{"compound": "SnTiPb2O6", "space_group": "P4/mmm, #123", "method": "PBE", "unit-cell volume (Z = 1) [Å³]": 132.6, "volume per atom [Å³]": 13.26}
{"compound": "GaB5N5P", "space_group": "P3m1", "method": "r2SCAN+D3(BJ)", "unit-cell volume [Å³]": 111.1, "number of formula units Z": 1, "volume per atom [Å³]": 9.262}
{"compound": "D022 TiAl3", "space_group": "I4/mmm", "method": "LDA", "cell volume [Å³]": 121.0, "number of formula units Z": 2}
{"compound": "rubidium auride", "space_group": "Cmcm, #63", "method": "optB86b-vdW", "conventional cell volume (8 atoms) [Å³]": 280.4, "volume per atom [Å³]": 35.05}
{"compound": "Be2TiO4", "space_group": "Cmce", "method": "r²SCAN", "cell volume V (Z = 4) [Å³]": 233.5}
{"compound": "hexagonal yttrium orthoaluminate", "method": "MS2", "conventional cell volume (10 atoms) [Å³]": 117.2}
{"compound": "CSe2", "space_group": "Pnma", "method": "HSE06+D3", "unit cell volume [Å³]": 402.1, "number of atoms in the cell": 12, "volume per atom [Å³]": 33.50}
{"compound": "Ta2NbC3", "space_group": "Amm2", "method": "PBEsol", "unit cell volume [Å³]": 135.9, "number of atoms in the cell": 12}
{"compound": "CuNiV2O7", "space_group": "C2", "method": "PBE+U", "cell volume (Z = 4) [Å³]": 614.2}
{"compound": "WV", "space_group": "Pm-3m, #221", "method": "PBEsol", "cell volume (2 atoms) [Å³]": 28.32, "volume per atom [Å³]": 14.16}
{"compound": "RuNi", "space_group": "P4/mmm, #123", "method": "WC", "volume of the unit cell [Å³]": 23.98, "number of atoms in the cell": 2}
{"compound": "VMgAgO4", "space_group": "Pnma, #62", "method": "HSE06", "cell volume [Å³]": 338.5, "number of formula units Z": 4}